DFT results

We ran DFT (PBE) on the (0001) surface of HfC (P63/mmc) (9.3 Å film) and found that its surface electron affinity is 3.49 eV. When the (10-11) surface of beta-quartz-type BeF2 (10.0 Å thick layer) is calculated with hybrid DFT (HSE06), the surface electron affinity is 2.12 eV.